Compound; Space group; Functional; Unit cell volume [Å³]; Number of formula units Z
C17H19NO2; Cc, no. 9; r2SCAN+rVV10; 1377; 4